At the DFT-r2SCAN level, jacobsite (Mn ferrite) shows a net magnetic moment of 5.00 μB per formula unit.
At the DFT-r2SCAN level, Y3Co2In3 (space group C2/m) shows a net magnetic moment of 0.00 μB per formula unit.
According to BLYP, L21 Co2FeSi has a net magnetic moment of 5.5 μB per formula unit.
According to DFT-r2SCAN, Ge2Mn3Sn (space group P6/mmm) (remark: other calculations of this phase find no net moment) has a net magnetic moment of 6.71 μB per formula unit.